Simulation summary

At the r²SCAN level, ReP2O7 in R-3, #148 shows a net moment of 0.00 μB/atom.
According to GGA-PBE, Ti4Ga in I4/m, #87 has a net moment of 0.00 μB/atom.
At the optB86b-vdW level, CuAuCl4 in C2/c, #15 shows a net moment of 0.00 μB/atom.
At the r²SCAN+rVV10 level, NbI2Cl3 in P2_1, #4 shows a net moment of 0.00 μB/atom.
At the r²SCAN level, Co3Pt in Pm-3m shows a net moment of 1.59 μB/atom.
At the r²SCAN+U+rVV10 level, MoOCl3 in P-42_1m, #113 (remark: the magnetic order is undecided) shows a net moment of 0.00 μB/atom.
At the r²SCAN+rVV10 level, KAt in Pm-3m, #221 shows a net moment of 0.00 μB/atom.
According to r²SCAN, NaMgPd2 in P4/mmm, #123 has a net moment of 0.00 μB/atom.